With MACE-MPA-0 (machine-learned potential), we obtain for Ga2Al3PSb2As2 (space group C2) a VRH shear modulus G of 31.04 GPa, a Hill-averaged Young's modulus of 80.10 GPa, a highest Γ-point phonon frequency of the simulation cell of 371.8 1/cm, a formation energy referenced to the Imm2 phases of Ga2Al3PAs4 and Ga2Al3PSb4 of 14.58 meV/atom, a ν_VRH of 0.290 and an estimated Vickers hardness (empirical correlation) of 4.687 GPa.
With MACE-MPA-0 (machine-learned potential), we obtain for tetragonal Ir2GaAl (space group P4/mmm) a VRH shear modulus G of 80.34 GPa, a Hill-averaged Young's modulus of 218.1 GPa, a C11 of 325.5 GPa, a C12 of 221.1 GPa, a C13 of 217.7 GPa and a C33 of 329.1 GPa.
With PET-MAD-S 1.6 (machine-learned potential), we obtain for Ta4Nb2VC7 (space group R3m) a VRH shear modulus G of 146.6 GPa, a Hill-averaged Young's modulus of 366.7 GPa, a C11 of 428.5 GPa, a C12 of 130.5 GPa, a C13 of 175.2 GPa and a C33 of 387.3 GPa.
Calculations on trigonal In4Ga2P3As3 (space group P3m1) with DFT (PBEsol) yield a VRH shear modulus G of 31.96 GPa, a Hill-averaged Young's modulus of 82.13 GPa, a C11 of 110.8 GPa, a C12 of 42.76 GPa, a C13 of 35.51 GPa and a C33 of 124.2 GPa.